First-principles data

Cm(OH)3 (P63/m) by r2SCAN shifted to the HSE06 gap → E_onset (direct absorption, α = 1/μm) 5.31 eV, theoretical energy difference ΔE (absorption onset minus band gap) 0.43 eV, E_onset (direct absorption, α = 10/μm) 6.29 eV, direct absorption coefficient at 589 nm 0.00 per μm, ideal solar cell efficiency for a 0.5 μm thick absorber with direct absorption only 0.0 %
Sr2CoInO5 (Cmc21) by r2SCAN+U shifted to the HSE06 gap → E_onset (direct absorption, α = 1/μm) 3.37 eV, theoretical energy difference ΔE (absorption onset minus band gap) 0.09 eV, E_onset (direct absorption, α = 10/μm) 3.62 eV, direct absorption coefficient at 589 nm 0.00 per μm, ideal solar cell efficiency for a 0.5 μm thick absorber with direct absorption only 1.8 %